Compound  Symmetry  Method  Total magnetic moment per formula unit [μB]
CrRu  #221  r2SCAN  0.00
RbLiO  #64  r2SCAN+U  0.00